Computed values

Q: What does r²SCAN give for GaPt9Zr2 (P4/mmm, no. 123)?
A: The volume of the conventional unit cell (Z = 1) is 190.0 Å³ and the volume per atom is 15.83 Å³.

Task: estimate the r²SCAN result for Ge3SSe2 (C2/m, no. 12).
Answer: unit cell volume 512.1 Å³ and number of formula units Z 4

Q: What does PBEsol give for Heusler NaLi2Sb?
A: The conventional cell volume is 312.6 Å³, the number of atoms in the cell is 16 and the volume per atom is 19.54 Å³.

Q: What does r²SCAN give for Zr3Zn2AlN (Fd-3m)?
A: The cell volume (Z = 16) is 1795 Å³.